Computed values

We ran HISS on a (100)-oriented TaFr<sub>2</sub>OCl<sub>5</sub> surface in #107 (14.2 Å thick) and found that its surface electron affinity is 3.39 eV. When the (100) surface of NdFeO3 in Pnma (ending in 2 O over Nd, from the bulk band edges) is calculated with HSE06 (remark: 4f levels left out), the surface electron affinity is 3.13 eV. We ran r2SCAN on the (010) surface of LaC6N9 in Cmcm (ending in N over 2 C, from the bulk band edges) and found that its surface electron affinity is 3.05 eV. When a (100)-oriented Rb<sub>4</sub>CsBr<sub>5</sub> surface in #71 (9.8 Å thick) is calculated with HSE06, the surface electron affinity is 1.38 eV. We ran r2SCAN on a (10-2)-oriented W<sub>2</sub>Sr<sub>3</sub>O<sub>9</sub> surface in #15 (top layer O, then O, from the bulk band edges) and found that its surface electron affinity is 3.69 eV. When a (10-1)-oriented SnCaSr<sub>2</sub>Te<sub>4</sub> surface in #10 (top layer SrCaTe<sub>2</sub>, then SrSnTe<sub>2</sub>, from the bulk band edges) is calculated with HSE06, the surface electron affinity is 2.14 eV. When the (101) surface of MgNiO2 in I41/amd (ending in MgO over NiO, from the bulk band edges) is calculated with r²SCAN+U, the surface electron affinity is 1.23 eV. When a (121)-oriented orthorhombic CrYO<sub>3</sub> surface (top layer O, then 3 O, from the bulk band edges) is calculated with HSE06, the surface electron affinity is 2.27 eV. When a (110)-oriented SrB<sub>4</sub>S<sub>7</sub> surface in #31 (top layer B, then S, from the bulk band edges) is calculated with r2SCAN, the surface electron affinity is 3.12 eV. We ran MS2 on a slab cut parallel to the (0001) plane of Ge<sub>3</sub>N<sub>4</sub> (about 8 Å thick, with phosphorus in place of the outermost nitrogen) and found that its electron affinity is 4.64 eV. When a (001)-oriented SnHf<sub>3</sub>Sr<sub>4</sub>O<sub>12</sub> surface in #2 (top layer 2 O, then 2 Hf, from the bulk band edges) is calculated with r2SCAN, the surface electron affinity is 1.17 eV. When a (3-2-12)-oriented Sr<sub>6</sub>YRhB<sub>6</sub>O<sub>18</sub> surface in #148 (top layer O, then O, O and O, from the bulk band edges) is calculated with HSE06, the surface electron affinity is 2.01 eV. When a (110)-oriented InZn<sub>2</sub>AgTe<sub>4</sub> surface in #121 (top layer Zn<sub>2</sub>Te<sub>2</sub>, then AgInTe<sub>2</sub>, from the bulk band edges) is calculated with HSE06, the surface electron affinity is 4.09 eV. When a (010)-oriented C<sub>10</sub>H<sub>18</sub>Cu<sub>2</sub>N<sub>4</sub>O<sub>10</sub> surface in #2 (top layer a half layer of H, then a half layer of H and O, from the bulk band edges) is calculated with HSE06, the surface electron affinity is 2.66 eV. We ran r²SCAN+rVV10 on a (102)-oriented defect chalcopyrite Ga<sub>2</sub>CdSe<sub>4</sub> surface (top layer Se, then CdGa<sub>2</sub>Se<sub>3</sub>, from the bulk band edges) and found that its surface electron affinity is 4.45 eV. When a (110)-oriented Ag<sub>3</sub>KTe<sub>2</sub> surface in #12 (8.6 Å thick) is calculated with MS-B86bl, the surface electron affinity is 2.83 eV. When a (010)-oriented Rb<sub>2</sub>H<sub>2</sub>Te surface in #15 (8.9 Å thick) is calculated with HSE06, the surface electron affinity is 1.16 eV. We ran HSEsol on the (100) surface of Li2MgTiO4 in I-4m2 (10.1 Å film) and found that its surface electron affinity is 3.16 eV. We ran HSE06 on a (100)-oriented GaLiCl<sub>4</sub> surface in #14 (top layer Cl, then Li, from the bulk band edges) and found that its surface electron affinity is 2.74 eV. We ran HSE06 on a (110)-oriented Ga<sub>2</sub>Cu<sub>2</sub>Se<sub>3</sub>S surface in #5 (top layer S, then Ga, from the bulk band edges) and found that its surface electron affinity is 4.31 eV. We ran HSE06 on a (103)-oriented CdCu<sub>2</sub>SiS<sub>4</sub> surface in #121 (top layer Cu, then S, from the bulk band edges) and found that its surface electron affinity is 3.69 eV. When the (10-1) surface of C10H12FeN6O2PdS4 in P-1 (ending in N (out of CHN) over half a plane of H, half a plane of C, H, C, H (out of CHN), HS and O, from the bulk band edges) is calculated with HSE06, the surface electron affinity is 4.27 eV. We ran HSE06 on the (101) surface of Sr4AlRuO8 in Cmmm (ending in Sr4AlRuO8 over Sr4AlRuO8, from the bulk band edges) and found that its surface electron affinity is 2.70 eV. We ran HSE06 on a (001)-oriented ScAs<sub>3</sub>S<sub>6</sub> surface in #11 (top layer S (out of AsS<sub>2</sub>), then AsS (out of AsS<sub>2</sub>) and As, from the bulk band edges) and found that its surface electron affinity is 4.64 eV. When a sheet of MgMn2O8 in P-3m1 (2 layers) is calculated with rVV10, the surface electron affinity is 6.86 eV. When a (110)-oriented surface of silver copper aluminum telluride (AgCuAl₂Te₄) in I4̄, #82 (terminated by Te over CuAlTe, from the bulk band edges) is calculated with HSE06, the surface electron affinity is 3.44 eV. When a (100)-oriented Ba<sub>4</sub>B<sub>2</sub>ON<sub>4</sub> surface in #64 (top layer Ba, then BN<sub>2</sub>, from the bulk band edges) is calculated with HSE06, the surface electron affinity is -0.49 eV. We ran r2SCAN on a (001)-oriented Ca<sub>2</sub>SiS<sub>4</sub> surface in #70 (11.2 Å thick) and found that its surface electron affinity is 3.17 eV. We ran r²SCAN+U on a (10-12)-oriented VMg<sub>2</sub>O<sub>3</sub> surface in #164 (top layer VMg2O3, then VMg2O3, from the bulk band edges) and found that its surface electron affinity is -0.25 eV. When the (101) surface of PtSe in P42/m (9.6 Å film) is calculated with PBEsol, the surface electron affinity is 5.07 eV. We ran HSE06 on a (110)-oriented VZrO<sub>4</sub> surface in #12 (top layer O, then O and V, from the bulk band edges) and found that its surface electron affinity is 3.72 eV. When a (11-20)-oriented Al<sub>2</sub>In<sub>2</sub>PAs<sub>3</sub> surface in #156 (4.1 Å thick) is calculated with r2SCAN, the surface electron affinity is 3.55 eV.